bismuthinite (Bi2S3) (Pnma) by r2SCAN+D3(BJ) -> cell volume V 500.9 Å³, number of atoms in the cell 20, volume per atom 25.04 Å³
YNiSi3 (Cmmm, no. 65) by DFT (PBEsol) -> unit cell volume 319.1 Å³, number of atoms in the cell 20
Fe2CoNiGe8 (Immm, no. 71) by PET-OMat-S (machine-learned potential) -> unit cell volume (24 atoms) 411.4 Å³, volume per atom 17.14 Å³
K2Zn(H2P2O7)2·2H2O (P-1, no. 2) by r2SCAN meta-GGA -> conventional cell volume 356.2 Å³, number of atoms in the cell 31
Hg2Zn4SSe5 (Cm, no. 8) by r2SCAN meta-GGA -> cell volume V (Z = 2) 582.9 Å³
TlMo6Se8 (R-3) by r2SCAN meta-GGA -> conventional cell volume (hexagonal axes) 1002 Å³, number of formula units Z 3
LaYV2O8 (I-4m2) by M06-SX -> volume of the unit cell (Z = 2) 342.0 Å³
Bi3SbTe6 (R3m) by GFN1-xTB (tight binding) -> cell volume (hexagonal axes) 907.8 Å³, number of atoms in the cell 30
GeSnO2 (P4/nmm, no. 129) by rev-vdW-DF2 -> unit-cell volume 128.3 Å³, number of atoms in the cell 8
Sc2Ta3Ir5 (P-3m1, no. 164) by r2SCAN meta-GGA -> cell volume (10 atoms) 178.1 Å³
SrLaZn2Si2 (P-3m1, no. 164) by DFT (PBEsol) -> volume of the conventional unit cell (6 atoms) 134.6 Å³
Pd2Ag3 (C2/m) by SOGGA -> volume of the conventional unit cell (10 atoms) 154.8 Å³
GdIr4Sn (F-43m, no. 216) by r2SCAN meta-GGA -> unit cell volume (Z = 4) 424.3 Å³, volume per atom 17.68 Å³
Y2CrH6 (Fm-3m) by DFT (PBE) -> cell volume 342.0 Å³, number of formula units Z 4, volume per atom 9.500 Å³
SrIF5 (Cm, no. 8) by PBE0 -> conventional cell volume (Z = 2) 215.7 Å³
Fe8Co2SnSi (I4/mmm) by HSE06 hybrid DFT -> unit cell volume 310.4 Å³, number of formula units Z 2, volume per atom 12.93 Å³
CdTlF6 (P-1, no. 2) by rVV10 (remark: doubtful: it relaxed to a cell whose proportions differ from the given one's by over 8%) -> cell volume 122.8 Å³, number of formula units Z 1, volume per atom 15.35 Å³
Cs2OsO4F2 (Imm2) by r2SCAN+rVV10 -> unit cell volume (Z = 2) 359.3 Å³
Li5Ag3Ti4O12 (C2/m, no. 12) by HSE06 hybrid DFT -> cell volume 502.6 Å³, number of formula units Z 2, volume per atom 10.47 Å³
MgZn3S2Se2 (R3m, no. 160) by r2SCAN meta-GGA -> conventional cell volume (hexagonal axes) 525.4 Å³, number of formula units Z 3
In2Ga2As3P (Fmm2, no. 42) by PET-OMat-S (machine-learned potential) -> conventional cell volume 827.0 Å³, number of formula units Z 4
WMoTe4 (Cmm2, no. 35) by rVV10 -> unit cell volume 325.3 Å³, number of formula units Z 2
MgTaOs2 (P4/mmm, no. 123) by optPBE-vdW -> conventional cell volume 63.40 Å³, number of formula units Z 1
Pt3Se2 (R32) by DFT (PBEsol) -> volume of the conventional unit cell (hexagonal axes) 276.9 Å³, number of formula units Z 3
Zn2AlGaP2O2 (Pc, no. 7) by r2SCAN meta-GGA -> unit cell volume 249.3 Å³, number of formula units Z 2, volume per atom 15.58 Å³
InGaScAlS6 (R3, no. 146) by DFT (PBEsol) -> volume of the conventional unit cell (hexagonal axes, Z = 3) 580.1 Å³, volume per atom 19.34 Å³
tellurium (Te) (Cmmm, no. 65) by optB88-vdW -> cell volume V (2 atoms) 68.54 Å³, volume per atom 34.27 Å³
Nb8CN7 (P-3m1) by DFT (PBE) -> unit cell volume 172.2 Å³, number of atoms in the cell 16
Al2PSb (C2/m, no. 12) by HSE06 hybrid DFT -> unit cell volume (8 atoms) 155.2 Å³
Er3O3BrCl2 (C2/m, no. 12) by DFT (PBE) -> unit-cell volume (36 atoms) 769.7 Å³, volume per atom 21.38 Å³
BaY3Pd (Pm-3m, no. 221) by PET-OMAD-S (machine-learned potential) -> unit-cell volume 167.9 Å³, number of formula units Z 1
Ba2SbTaO6 (Fm-3m, no. 225) by MACE-MPA-0 (machine-learned potential) -> unit-cell volume (Z = 4) 636.1 Å³